With r2SCAN, we obtain for CsNaSeF₆ (space group P312, #149) an energy offset between the first and second valence bands of 2.21 eV. With r2SCAN, we obtain for CsNa₃TiO₄ (space group P1̄, #2) an energy offset between the first and second valence bands of 0.00 eV. With r2SCAN, we obtain for Na₂AcAlH₈ (space group P2/m, #10) an energy offset between the first and second valence bands of 0.62 eV. With r2SCAN, we obtain for SrCdSbH (space group P3m1, #156) an energy offset between the first and second valence bands of 0.00 eV. With r2SCAN, we obtain for Na₃DyBi₂S₆ (space group C2/m, #12) an energy offset between the first and second valence bands of 0.41 eV. Calculations on C20H12B2Br2 (space group P21/c) with r2SCAN+rVV10 yield an energy offset between the first and second valence bands of 0.00 eV. Calculations on SrLa₂Ta₂N₆ (space group I4/mmm, #139) with r2SCAN yield an energy offset between the first and second valence bands of 0.09 eV. With r2SCAN, we obtain for Bi₂CdGeO₆ (space group Pbcn, #60) an energy offset between the first and second valence bands of 0.00 eV. Calculations on BaPrNpO6 (space group P-31c) with r2SCAN yield an energy offset between the first and second valence bands of 0.08 eV. With r2SCAN, we obtain for InSb₃(PO₄)₆ (space group Pc, #7) an energy offset between the first and second valence bands of 0.00 eV. Calculations on ordered In₀.₇₅Ga₁.₂₅O₃ (space group Ia3̄d, #230) with r2SCAN yield an energy offset between the first and second valence bands of 0.00 eV. With r2SCAN, we obtain for Zn₂NI (space group Pnma, #62) an energy offset between the first and second valence bands of 0.00 eV. With r2SCAN+rVV10, we obtain for Ba₃LaInSe₆ (space group R3̄c, #167) an energy offset between the first and second valence bands of 0.00 eV. Calculations on RbKAgBi (space group Amm2, #38) with r2SCAN+rVV10 yield an energy offset between the first and second valence bands of 0.07 eV. Calculations on CsTlGeSeS₂ (space group C2/m, #12) with r2SCAN+rVV10 yield an energy offset between the first and second valence bands of 0.05 eV. With r2SCAN+rVV10, we obtain for C₄H₅BK₂O₇ (space group P2₁2₁2₁, #19) an energy offset between the first and second valence bands of 0.00 eV. With r2SCAN+rVV10, we obtain for Pb₂AuI₇ (space group P1̄, #2) an energy offset between the first and second valence bands of 0.07 eV. Calculations on CaSn₂O₂(PO₄)₂ (space group Fddd, #70) with r2SCAN yield an energy offset between the first and second valence bands of 0.06 eV. With r2SCAN+rVV10, we obtain for C₅H₁₂BaCl₂O₁₁P₂ (space group C2/m, #12) an energy offset between the first and second valence bands of 0.03 eV. Calculations on Sr₂CaP₄ (space group Fdd2, #43) with r2SCAN+rVV10 yield an energy offset between the first and second valence bands of 0.12 eV. Calculations on Y₂Te₄O₁₁ (space group C2/c, #15) with r2SCAN yield an energy offset between the first and second valence bands of 0.13 eV. With r2SCAN, we obtain for Li₂AgAlF₆ (space group R3, #146) an energy offset between the first and second valence bands of 0.00 eV. With r2SCAN, we obtain for NaGaSbH (space group P3m1, #156) an energy offset between the first and second valence bands of 0.00 eV. With r2SCAN, we obtain for YHfCoAs₂ (space group P6₃mc, #186) an energy offset between the first and second valence bands of 0.23 eV.